Calculated properties

compound & symmetry & functional & remark & result \\
\hline
AsSbSeTe2 & C2 & SevenNet-l3i5 (machine-learned potential) & doubtful: it relaxed to a cell whose proportions differ from the given one's by over 8% & volume of the conventional unit cell (20 atoms) 661.1 Å³ \\
Ni4O3 & P4/mmm & r²SCAN & - & volume of the unit cell (Z = 5) 326.2 Å³ \\
CuAu-ordered In0.5Ga0.5Sb & P-4m2 & DFT-LDA & - & conventional cell volume 122.9 Å³; number of atoms in the cell 4 \\
ilmenite (iron(II) titanate) & - & PBE+U & - & cell volume V (hexagonal axes) 327.0 Å³; number of atoms in the cell 30 \\
TiTe2S & P21/m & BEEF-vdW & - & volume of the conventional unit cell 205.5 Å³; number of atoms in the cell 8 \\
AsBePSe2SiZn2 & Pmm2 & r²SCAN & - & unit cell volume 160.0 Å³; number of formula units Z 1 \\
Ge2Sc2Te5 & P-3m1 & rev-vdW-DF2 & - & volume of the conventional unit cell (9 atoms) 256.8 Å³; volume per atom 28.54 Å³ \\
Ba2InO6Sb & R-3 & MACE-MPA-0 (machine-learned potential) & - & unit cell volume (hexagonal axes) 444.9 Å³; number of formula units Z 3 \\
Bi5Co5Nb4 & I-4 & r²SCAN & - & unit-cell volume 541.8 Å³; number of formula units Z 2 \\
N3NbTa2 & P-6 & r²SCAN & - & cell volume V 68.66 Å³; number of formula units Z 1 \\
C2CoGd & Cc & r²SCAN & - & unit cell volume 195.7 Å³; number of formula units Z 4 \\
HgO6Sb2 & P-31m & r²SCAN & - & unit-cell volume 119.6 Å³; number of formula units Z 1; volume per atom 13.29 Å³ \\